Ba2NiCu2 (space group R-3m) | r²SCAN+rVV10 | closest Ni–Cu contact distance 2.45 Å | closest Ba–Cu contact distance 2.96 Å
Bi3InTe6 (space group R3m), holes | HSE06+SOC | thermopower S with 1e+19 carriers/cm³ at 300 K 119 uV/K | thermopower S with 1e+20 carriers/cm³ at 300 K 54 uV/K
ZrSi2/Si (001), with Ir segregation | r²SCAN with HSE06 band edges (remark: this method failed its lab check) | n-type SBH 0.30 eV | p-type SBH 0.81 eV
La2Au6Al (space group P-3m1) | r2SCAN meta-GGA | cell volume per atom 22 Å3/atom
calcite-type VBO3 (space group R-3c) | r2SCAN meta-GGA | E_f -2.6 eV per atom
GdCoSi3 (space group I4mm) | HSE06 hybrid DFT | calculated band gap 0.0 eV
TbCuAs2 (space group P4/nmm), +0.75% (001) biaxial strain | r2SCAN meta-GGA | net magnetization 1.5 μB per atom
Hf8Pd3In (space group P4/mmm) | r2SCAN meta-GGA | worst-axis ρ0λ 28.0 ×10⁻¹⁶ Ω m²
KLi3Fe(C2O4)3 (space group C2/c) | r²SCAN+U | ∂Eg/∂p -78.8 meV/GPa | calculated band gap volume deformation potential 2.99 eV | calculated aV (lowest direct gap) 2.98 eV | d ln μ/d ln V of the magnetic moment μ 0.00 | K 38.0 GPa
Ba4AuGa (space group P4/mmm) | r²SCAN+rVV10 | R at λ = 450 nm 44 % | R at λ = 550 nm 52 % | R at λ = 633 nm 50 % | R at λ = 650 nm 51 %
TiAu4 (space group I4/m), -1% (001) biaxial strain | r2SCAN meta-GGA | strain along the (001) plane normal 1.578 %
BaCoO2 (space group P3121) | r²SCAN+U | bulk modulus 91 GPa
TlPdIO6 (space group P312) | r2SCAN meta-GGA | ΔE_hull 61 meV atom⁻¹ | E_coh 3.19 eV per atom | density 6.14 g/cm³ | formation energy per atom including spin-orbit coupling -0.439 eV per atom
MoPt2-type CrNi2 (space group Immm) | r2SCAN meta-GGA | chromium electric field gradient (Vzz) 0.32 ×10²¹ V/m² | ηQ(Cr) 0.12 | absolute value of the nuclear quadrupole coupling constant of chromium 1.16 MHz | maximum chromium nuclear quadrupole resonance (NQR) frequency 0.581 MHz | nickel electric field gradient (Vzz) 1.43 ×10²¹ V/m² | ηQ(Ni) 0.76
HfZr6Nb (space group Amm2) | r2SCAN meta-GGA | absolute value of the nuclear quadrupole coupling constant of niobium 23.0 MHz | maximum niobium nuclear quadrupole resonance (NQR) frequency 3.75 MHz
MgHf5Ir6 (space group C2/m), iridium-site platinum (Pt_Ir) (next to 6 Hf, 4 Ir and 2 Mg), site fraction 1/12 | r2SCAN meta-GGA | average DOS within approximately ±0.4 eV of the Fermi level 0.549 states/eV per atom
ZnCN2 (space group R-3m) | vdW-DF3-opt1 (remark: doubtful) | reciprocal of the direction-averaged inverse hole effective mass 0.868 m0
ordered Al2Se1.5S1.5 (space group Cm), uniaxial strain ∥ [001]: -1% | rVV10 | lowest q = 0 optical phonon frequency ν_opt (minus sign if imaginary) 51.18 cm⁻¹
Ca7Si3N2 (space group P2/m) | r2SCAN meta-GGA | Si 3p electron count per atom (filled states) 3.8 | EF-referenced center of mass of the occupied Si 3p partial DOS -1.52 eV | N 2p electron count per atom (filled states) 4.9 | EF-referenced center of mass of the occupied N 2p partial DOS -1.92 eV
stillwellite-type SrBPO5(10-10) surface, terminated by O (out of SrPO), with O, SrP (out of SrPO) and O beneath, from the bulk band edges | HSE06 hybrid DFT | surface ionization energy 8.2 eV
Y2PtCu3Ge4 (space group P-4m2) | r2SCAN meta-GGA | plasma frequency ωp 4.68 eV | root-mean-square Fermi velocity 6.69 ×10⁵ m/s | ρ0 × λ 16.0 ×10⁻¹⁶ Ω m² | smallest principal plasma frequency 4.19 eV | maximum Drude plasma frequency 4.90 eV | ρ0λ along the best axis 14.5 ×10⁻¹⁶ Ω m²
non-crystalline Si0.6B0.2Ca0.2O1.7 | r2SCAN meta-GGA (remark: a learned potential made the glass) | ε(0) 5.578
Ti3C2N (space group P-3m1) | r²SCAN+SOC | average DOS within approximately ±0.2 eV of the Fermi level 0.220 states/eV per atom
GaNbF6 (space group R-3) | r2SCAN meta-GGA | electronic band gap at the r2SCAN level without SOC 3.49 eV